* rhombohedral MoS₂(0001) on CdBr₂(0001) [4H polytype]: r²SCAN+rVV10 work of separation 0.25 J/m², shortest distance across 3.48 Å, interface dipole 0.07 eV
* tungsten molybdenum aluminum boride (WMoAl₂B₂) (Amm2): Meep, on r²SCAN wire-grid extinction ratio at 365 nm 62.5 dB, wire-grid transmittance at 365 nm 58 %